crystal, space group, theory, remark, result
Al2AgBa, Cmcm, r2SCAN meta-GGA, -, elastic stiffness constant C44 15.8 GPa; elastic stiffness constant C55 38.0 GPa; elastic stiffness constant C66 15.8 GPa
YSc2HfAs4, P2/m, r2SCAN meta-GGA, -, elastic stiffness constant C46 20.2 GPa
ZnCu2GeTeS3, Cm, r2SCAN meta-GGA, -, elastic stiffness constant C46 -0.9 GPa
Al4AuPt3Ca2, P-4m2, r2SCAN meta-GGA, -, elastic stiffness constant C11 132 GPa; elastic stiffness constant C12 78.6 GPa; elastic stiffness constant C13 105 GPa; elastic stiffness constant C33 139 GPa; elastic stiffness constant C44 30.2 GPa; elastic stiffness constant C66 16.3 GPa
AlCuSrSe3, P2_1/m, r2SCAN meta-GGA, -, elastic stiffness constant C11 69.8 GPa; elastic stiffness constant C12 28.4 GPa; elastic stiffness constant C13 43.9 GPa; elastic stiffness constant C22 114 GPa; elastic stiffness constant C23 36.2 GPa; elastic stiffness constant C33 110 GPa
α-lithium uranyl phosphate, P-1, r2SCAN meta-GGA, -, elastic stiffness constant C45 2.8 GPa; elastic stiffness constant C46 -3.8 GPa; elastic stiffness constant C56 -1.9 GPa
MoMg3O6, R3, r2SCAN meta-GGA, -, elastic stiffness constant C11 280 GPa; elastic stiffness constant C12 111 GPa; elastic stiffness constant C13 80.3 GPa; elastic stiffness constant C33 259 GPa; elastic stiffness constant C44 70.9 GPa; elastic stiffness constant C14 16.3 GPa
WSr2BaO6, P2_1/c, r2SCAN meta-GGA, -, elastic stiffness constant C44 41.8 GPa; elastic stiffness constant C55 52.9 GPa; elastic stiffness constant C66 39.0 GPa; elastic stiffness constant C15 -1.9 GPa; elastic stiffness constant C25 -10.2 GPa; elastic stiffness constant C35 17.5 GPa
AlAuLu, P-62m, r2SCAN meta-GGA, -, elastic stiffness constant C11 165 GPa; elastic stiffness constant C12 70.3 GPa; elastic stiffness constant C13 95.9 GPa; elastic stiffness constant C33 142 GPa; elastic stiffness constant C44 74.5 GPa
Ba3GeAs4, Pnma, r2SCAN+rVV10, -, elastic stiffness constant C11 66.0 GPa; elastic stiffness constant C12 27.6 GPa; elastic stiffness constant C13 13.9 GPa; elastic stiffness constant C22 78.3 GPa; elastic stiffness constant C23 20.3 GPa; elastic stiffness constant C33 77.5 GPa
La3RhC4, C2/m, r2SCAN meta-GGA, -, elastic stiffness constant C46 11.3 GPa
NpSe3, P2_1/m, r2SCAN+rVV10, -, elastic stiffness constant C11 80.0 GPa; elastic stiffness constant C12 17.4 GPa; elastic stiffness constant C13 13.4 GPa; elastic stiffness constant C22 84.2 GPa; elastic stiffness constant C23 21.7 GPa; elastic stiffness constant C33 37.6 GPa
Bi4PdRhBa2, Amm2, r2SCAN+rVV10, -, elastic stiffness constant C11 97.7 GPa; elastic stiffness constant C12 40.4 GPa; elastic stiffness constant C13 51.7 GPa; elastic stiffness constant C22 73.7 GPa; elastic stiffness constant C23 36.9 GPa; elastic stiffness constant C33 92.3 GPa
Pd2SrS3, P4_12_12, r2SCAN meta-GGA, elastically unstable, elastic stiffness constant C11 38.4 GPa; elastic stiffness constant C12 60.0 GPa; elastic stiffness constant C13 51.7 GPa; elastic stiffness constant C33 137 GPa; elastic stiffness constant C44 7.8 GPa; elastic stiffness constant C66 3.9 GPa
C18H20MnN4O6S2, P-1, r2SCAN+rVV10, -, elastic stiffness constant C44 22.2 GPa; elastic stiffness constant C55 10.1 GPa; elastic stiffness constant C66 13.5 GPa; elastic stiffness constant C14 7.2 GPa; elastic stiffness constant C15 -8.2 GPa; elastic stiffness constant C16 -3.9 GPa
ThI2Cl2, C2/m, r2SCAN+rVV10, elastically unstable, elastic stiffness constant C44 -1.7 GPa; elastic stiffness constant C55 5.8 GPa; elastic stiffness constant C66 6.7 GPa; elastic stiffness constant C15 -0.8 GPa; elastic stiffness constant C25 1.5 GPa; elastic stiffness constant C35 -2.9 GPa
ZrHfCSe, P-3m1, r2SCAN meta-GGA, -, elastic stiffness constant C11 295 GPa; elastic stiffness constant C12 84.6 GPa; elastic stiffness constant C13 98.2 GPa; elastic stiffness constant C33 318 GPa; elastic stiffness constant C44 131 GPa; elastic stiffness constant C14 2.0 GPa
Ni4ZrSc2Si4, Immm, r2SCAN meta-GGA, -, elastic stiffness constant C44 105 GPa; elastic stiffness constant C55 112 GPa; elastic stiffness constant C66 120 GPa
BaP8, P-1, r2SCAN meta-GGA, -, elastic stiffness constant C11 77.7 GPa; elastic stiffness constant C12 21.3 GPa; elastic stiffness constant C13 23.6 GPa; elastic stiffness constant C22 82.1 GPa; elastic stiffness constant C23 22.9 GPa; elastic stiffness constant C33 85.3 GPa
MgBi4O9, P2/c, r2SCAN meta-GGA, -, elastic stiffness constant C46 -6.0 GPa
LaY4As5, C2/m, r2SCAN+rVV10, -, elastic stiffness constant C11 138 GPa; elastic stiffness constant C12 58.9 GPa; elastic stiffness constant C13 44.5 GPa; elastic stiffness constant C22 149 GPa; elastic stiffness constant C23 33.7 GPa; elastic stiffness constant C33 163 GPa
FeBi2CaO6, R3, r2SCAN+U, -, elastic stiffness constant C15 1.2 GPa
CdGeAsP, Cc, r2SCAN meta-GGA, -, elastic stiffness constant C44 47.2 GPa; elastic stiffness constant C55 47.1 GPa; elastic stiffness constant C66 26.2 GPa; elastic stiffness constant C15 -1.0 GPa; elastic stiffness constant C25 1.1 GPa; elastic stiffness constant C35 -1.0 GPa
La4Mg3Ir2, P2/m, r2SCAN meta-GGA, -, elastic stiffness constant C11 57.3 GPa; elastic stiffness constant C12 33.8 GPa; elastic stiffness constant C13 28.8 GPa; elastic stiffness constant C22 79.6 GPa; elastic stiffness constant C23 34.5 GPa; elastic stiffness constant C33 57.6 GPa